Simulation summary

Y8Al (I4/mmm, No. 139) by r2SCAN meta-GGA -> Al-site Vzz -1.10 ×10²¹ V/m², asymmetry parameter of the electric field gradient at Al 0.01, magnitude of CQ(Al) 3.91 MHz, highest-frequency Al NQR line 1.17 MHz